DFT results

DFT (r2SCAN) gives layered perovskite Nb2O7Sr2 [Cmc21] a formation energy of -3.2 eV/atom.
r²SCAN+rVV10 predicts that ordered Mg0.75Cd0.25Te [P-43m] has a largest coupling of a longitudinal thickness vibration of 0.5 %, a largest longitudinal piezoelectric strain coefficient of 4.2 pC/N, a largest longitudinal piezoelectric stress coefficient of 0.16 C/m², a largest transverse coefficient e31,f of a clamped film of 0.14 C/m², a largest longitudinal piezoelectric voltage coefficient of 58.6 mV m/N and a largest harvesting figure e31,f²/ε of 0.3 GPa.
DFT (r2SCAN) gives TaZnAl4 [Pmmm] a quadrupole coupling size (Zn) of 14.9 MHz and a highest NQR line (Zn) of 4.37 MHz.
hybrid DFT (HSE06) predicts that the (Zn_Si–P_Si) defect complex in diamond cubic Si has a net spin moment (charge 0) of 1 μB and a net spin moment (charge -1) of 0 μB.
r²SCAN+D4 gives Cs3TeO4F [P-43m] a lowest optical phonon at the zone centre (negative if imaginary) of 18.25 cm⁻¹, a mean electronic relative permittivity of 2.476, a long-wavelength refractive index (mean over directions) of 1.573 and a birefringence (extraordinary less ordinary index) of 0.000.
DFT (r2SCAN) predicts that MgRhSn [P-62m] has a formation energy of -0.5 eV/atom.
HSE06+SOC gives BaGeSr [Pnma] a undoped Seebeck coefficient (a, 300 K) of -253 μV/K, a undoped Seebeck coefficient (a, 600 K) of -116 μV/K, a undoped Seebeck coefficient (a, 900 K) of -90 μV/K, a undoped Seebeck coefficient (b, 600 K) of -25 μV/K and a undoped Seebeck coefficient (b, 900 K) of -58 μV/K.
DFT (r2SCAN) predicts that Sr5(PO4)3F [P63/m] has a bulk over shear modulus of 1.95, a longitudinal sound speed of 5.84 km/s, a transverse sound speed of 3.22 km/s, a mean sound speed of 3.59 km/s, a Debye temperature of 441 K and a minimum lattice thermal conductivity of 1.2 W/(m K).
r²SCAN+U+rVV10 gives Br6CaNiRb2 [Fm-3m] an electron effective mass of 12.00 m_e.
DFT (r2SCAN) gives Ga4Sc5 [C2/m] a bulk modulus of 56 GPa.
DFT (r2SCAN) predicts that Ba2Cu2O11Tb2Ti2 [P4/mmm] has a distance to the next valence band of its spin of 0.00 eV.
rVV10 gives Pd2PtSn [P4/mmm] (biaxially strained by -3% in the (001) plane) a lowest optical phonon at the zone centre (negative if imaginary) of 82.37 cm⁻¹.
DD-r²SCANH predicts that KTe2Y [R-3m] has a calculated band gap of 2.5 eV.
DFT (r2SCAN) gives La2FeGa6 [Fm-3m] an electrons per atom (filled shells, La 5d) of 2.4, a band centre from the Fermi level (filled shells, La 5d) of -2.63 eV, an electrons per atom (filled shells, La 4f) of 0.2, a band centre from the Fermi level (filled shells, La 4f) of -1.61 eV, an electrons per atom (filled shells, Fe 3d) of 6.6 and a band centre from the Fermi level (filled shells, Fe 3d) of -3.05 eV.
DFT (r2SCAN) predicts that BaIn5Pt [P4/mmm] has an electrons per atom (filled shells, In 5p) of 2.0 and a band centre from the Fermi level (filled shells, In 5p) of -2.87 eV.
DFT (r2SCAN) predicts that Ca2Ga7Ni [P-4m2] has a resistivity times mean free path along worst axis of 30.2 ×10⁻¹⁶ Ω m².